Simulation summary

Crystal & Space group & System & Theory & a-axis κ_ph within one 100 nm crystallite [W/mK] & Lattice thermal conductivity κ_L of an individual 100 nm crystallite along the b axis [W/mK] & c-axis κ_ph within one 100 nm crystallite [W/mK] \\
\hline
YAl3O6 & C2/c & at 300 K & r2SCAN & 4.9 & 4.9 & 7.1 \\
Gd2WO6 & P2/c & at 300 K & r2SCAN & 2.6 & 3.3 & 2.7 \\
AgCd2GaSe4 & I-42m & at 300 K & r2SCAN+rVV10 & 1.0 & 1.0 & 0.94 \\
gamma-CoV2O6 & P-1 & at 300 K & r2SCAN+U & 3.7 & 3.4 & 3.6 \\